Calculated properties

When NbS4I (space group C2/c) is calculated with r²SCAN+rVV10, the unscreened plasma energy of the conduction electrons is 2.03 eV, the smallest principal Drude plasma energy ħω_p is 0.17 eV, the lowest volume plasmon energy Ep is 20.35 eV, the total solar absorptance of an opaque surface is 66 %, the luminous transmittance of a 10 nm thick film is 80 % and the hyperbolic bandwidth is 1.45 eV.

We ran r2SCAN meta-GGA on the La-Ag-Ga-Al compound LaAgGa2Al4 (space group P4/mmm, no. 123) and found that its unscreened plasma energy of the conduction electrons is 3.79 eV, its smallest principal Drude plasma energy ħω_p is 3.16 eV, its lowest volume plasmon energy Ep is 13.77 eV, its total solar absorptance of an opaque surface is 40 %, its luminous transmittance of a 10 nm thick film is 20 % and its hyperbolic bandwidth is 0.00 eV.

When the Pd-Cu-Bi compound Pd6CuBi (space group P4/mmm, no. 123) is calculated with r2SCAN meta-GGA, the unscreened plasma energy of the conduction electrons is 3.57 eV, the smallest principal Drude plasma energy ħω_p is 3.16 eV, the localised surface plasmon Q factor (−ε1/ε2) for 633 nm light is 0.30, the total solar absorptance of an opaque surface is 35 %, the luminous transmittance of a 10 nm thick film is 18 % and the hyperbolic bandwidth is 0.00 eV.

We ran r2SCAN meta-GGA on the Y-Mg-Cu compound Y3Mg2Cu7 (space group R-3m, no. 166) and found that its unscreened plasma energy of the conduction electrons is 4.27 eV, its lowest volume plasmon energy Ep is 12.40 eV, its localised surface plasmon Q factor (−ε1/ε2) for 633 nm light is 0.85, its total solar absorptance of an opaque surface is 32 %, its luminous transmittance of a 10 nm thick film is 38 % and its hyperbolic bandwidth is 0.00 eV.

We ran r2SCAN meta-GGA on the Ta-Pt-Cu-Zn compound TaPtCuZn (space group F-43m, no. 216) and found that its unscreened plasma energy of the conduction electrons is 2.07 eV, its lowest volume plasmon energy Ep is 15.75 eV, its onset of interband transitions is 0.65 eV, its total solar absorptance of an opaque surface is 46 %, its luminous transmittance of a 10 nm thick film is 17 % and its average interband ε₂ between 800 and 2500 nm is 20.

We ran r²SCAN+rVV10 on the barium gold zinc antimonide Ba2Au3ZnSb4 (space group P-4m2, no. 115) and found that its unscreened plasma energy of the conduction electrons is 4.04 eV, its smallest principal Drude plasma energy ħω_p is 1.90 eV, its lowest volume plasmon energy Ep is 11.26 eV, its total solar absorptance of an opaque surface is 47 %, its luminous transmittance of a 10 nm thick film is 28 % and its hyperbolic bandwidth is 0.00 eV.

We ran r2SCAN meta-GGA on Pd8Zn2In (space group C2/m) and found that its unscreened plasma energy of the conduction electrons is 4.50 eV, its smallest principal Drude plasma energy ħω_p is 3.58 eV, its localised surface plasmon Q factor (−ε1/ε2) for 633 nm light is 0.44, its total solar absorptance of an opaque surface is 36 %, its luminous transmittance of a 10 nm thick film is 26 % and its hyperbolic bandwidth is 0.00 eV.

We ran r2SCAN meta-GGA on the Y-Zn-Sn compound YZnSn2 (space group P4/mmm, no. 123) and found that its unscreened plasma energy of the conduction electrons is 7.18 eV, its smallest principal Drude plasma energy ħω_p is 6.56 eV, its lowest volume plasmon energy Ep is 13.88 eV, its localised surface plasmon Q factor (−ε1/ε2) for 633 nm light is 0.69, its total solar absorptance of an opaque surface is 25 % and its luminous transmittance of a 10 nm thick film is 22 %.

We ran r2SCAN meta-GGA on Ca2AuGe2Si (space group Fmmm, no. 69) and found that its unscreened plasma energy of the conduction electrons is 2.07 eV, its smallest principal Drude plasma energy ħω_p is 1.69 eV, its lowest volume plasmon energy Ep is 13.44 eV, its total solar absorptance of an opaque surface is 55 %, its luminous transmittance of a 10 nm thick film is 22 % and its hyperbolic bandwidth is 0.00 eV.

When RhPdGe (space group F-43m) is calculated with r2SCAN meta-GGA, the unscreened plasma energy of the conduction electrons is 5.89 eV, the lowest volume plasmon energy Ep is 13.87 eV, the localised surface plasmon Q factor (−ε1/ε2) for 633 nm light is 0.15, the total solar absorptance of an opaque surface is 42 %, the luminous transmittance of a 10 nm thick film is 30 % and the average interband ε₂ between 800 and 2500 nm is 16.

When the Mg-Ir-Pd-In compound Mg4IrPdIn2 (space group P-6m2, no. 187) is calculated with r2SCAN meta-GGA, the unscreened plasma energy of the conduction electrons is 5.62 eV, the smallest principal Drude plasma energy ħω_p is 4.31 eV, the lowest volume plasmon energy Ep is 13.04 eV, the localised surface plasmon Q factor (−ε1/ε2) for 633 nm light is 0.50, the total solar absorptance of an opaque surface is 37 % and the luminous transmittance of a 10 nm thick film is 33 %.

When the copper gold germanide Cu6Au2Ge (space group P2/m, no. 10) is calculated with r2SCAN meta-GGA, the unscreened plasma energy of the conduction electrons is 6.16 eV, the smallest principal Drude plasma energy ħω_p is 5.28 eV, the lowest volume plasmon energy Ep is 12.85 eV, the localised surface plasmon Q factor (−ε1/ε2) for 633 nm light is 0.98, the total solar absorptance of an opaque surface is 25 % and the luminous transmittance of a 10 nm thick film is 28 %.

When the calcium silver nitride Ca7Ag3N2 (space group Cmmm, no. 65) is calculated with r2SCAN meta-GGA, the unscreened plasma energy of the conduction electrons is 3.22 eV, the smallest principal Drude plasma energy ħω_p is 2.09 eV, the lowest volume plasmon energy Ep is 9.71 eV, the total solar absorptance of an opaque surface is 51 %, the luminous transmittance of a 10 nm thick film is 49 % and the hyperbolic bandwidth is 0.00 eV.

When MoPd3 (space group R-3m) is calculated with r2SCAN meta-GGA, the unscreened plasma energy of the conduction electrons is 6.71 eV, the smallest principal Drude plasma energy ħω_p is 4.97 eV, the lowest volume plasmon energy Ep is 9.15 eV, the localised surface plasmon Q factor (−ε1/ε2) for 633 nm light is 0.42, the total solar absorptance of an opaque surface is 27 % and the luminous transmittance of a 10 nm thick film is 13 %.

We ran r2SCAN meta-GGA on the Mg-Ag-Au compound Mg2Ag3Au2 (space group C2/m, no. 12) and found that its unscreened plasma energy of the conduction electrons is 7.14 eV, its smallest principal Drude plasma energy ħω_p is 6.81 eV, its localised surface plasmon Q factor (−ε1/ε2) for 633 nm light is 2.6, its total solar absorptance of an opaque surface is 17 %, its luminous transmittance of a 10 nm thick film is 39 % and its hyperbolic bandwidth is 0.00 eV.

We ran r²SCAN+rVV10 on the lanthanum tin phosphide La5Sn2P2 (space group Cmce, no. 64) and found that its unscreened plasma energy of the conduction electrons is 1.76 eV, its smallest principal Drude plasma energy ħω_p is 1.57 eV, its lowest volume plasmon energy Ep is 13.56 eV, its total solar absorptance of an opaque surface is 55 %, its luminous transmittance of a 10 nm thick film is 35 % and its hyperbolic bandwidth is 0.00 eV.

When the Ni-Pt compound Ni4Pt3 (space group Immm, no. 71) is calculated with r2SCAN meta-GGA, the unscreened plasma energy of the conduction electrons is 6.13 eV, the smallest principal Drude plasma energy ħω_p is 5.47 eV, the localised surface plasmon Q factor (−ε1/ε2) for 633 nm light is 0.69, the total solar absorptance of an opaque surface is 27 %, the luminous transmittance of a 10 nm thick film is 19 % and the hyperbolic bandwidth is 0.00 eV.

We ran r2SCAN meta-GGA on CaRh6Sb3As (space group P-6m2) and found that its unscreened plasma energy of the conduction electrons is 3.07 eV, its lowest volume plasmon energy Ep is 18.57 eV, its total solar absorptance of an opaque surface is 48 %, its luminous transmittance of a 10 nm thick film is 21 %, its hyperbolic bandwidth is 0.00 eV and its average interband ε₂ between 800 and 2500 nm is 24.

We ran r2SCAN meta-GGA on the Nb-Ni-Cu compound NbNiCu (space group Immm, no. 71) and found that its unscreened plasma energy of the conduction electrons is 5.46 eV, its smallest principal Drude plasma energy ħω_p is 5.13 eV, its lowest volume plasmon energy Ep is 14.76 eV, its total solar absorptance of an opaque surface is 38 %, its luminous transmittance of a 10 nm thick film is 13 % and its hyperbolic bandwidth is 0.00 eV.

When the lithium cobalt germanide LiCoGe (space group P4/nmm, no. 129) is calculated with r2SCAN meta-GGA, the unscreened plasma energy of the conduction electrons is 3.22 eV, the smallest principal Drude plasma energy ħω_p is 2.06 eV, the lowest volume plasmon energy Ep is 16.60 eV, the localised surface plasmon Q factor (−ε1/ε2) for 633 nm light is 0.14, the total solar absorptance of an opaque surface is 49 % and the luminous transmittance of a 10 nm thick film is 28 %.

When the potassium copper scandium sulfide KCuScS3 (space group P2_1/m, no. 11) is calculated with r2SCAN meta-GGA, the unscreened plasma energy of the conduction electrons is 1.76 eV, the smallest principal Drude plasma energy ħω_p is 0.73 eV, the lowest volume plasmon energy Ep is 15.61 eV, the total solar absorptance of an opaque surface is 79 %, the luminous transmittance of a 10 nm thick film is 82 % and the hyperbolic bandwidth is 0.27 eV.

We ran r²SCAN+U on Cu3Ni4NbO12 (space group Im-3) and found that its unscreened plasma energy of the conduction electrons is 2.38 eV, its total solar absorptance of an opaque surface is 64 %, its luminous transmittance of a 10 nm thick film is 69 % and its average interband ε₂ between 800 and 2500 nm is 15.

When the Sr-Rh-Ir compound Sr6RhIr (space group C2/m, no. 12) is calculated with r²SCAN+rVV10, the unscreened plasma energy of the conduction electrons is 2.56 eV, the smallest principal Drude plasma energy ħω_p is 2.45 eV, the lowest volume plasmon energy Ep is 5.79 eV, the localised surface plasmon Q factor (−ε1/ε2) for 633 nm light is 0.33, the total solar absorptance of an opaque surface is 48 % and the luminous transmittance of a 10 nm thick film is 45 %.

When the La-Ru-Al compound La2Ru2Al3 (space group C2/m, no. 12) is calculated with r2SCAN meta-GGA, the unscreened plasma energy of the conduction electrons is 3.02 eV, the smallest principal Drude plasma energy ħω_p is 2.38 eV, the lowest volume plasmon energy Ep is 13.71 eV, the localised surface plasmon Q factor (−ε1/ε2) for 633 nm light is 0.08, the total solar absorptance of an opaque surface is 42 % and the luminous transmittance of a 10 nm thick film is 24 %.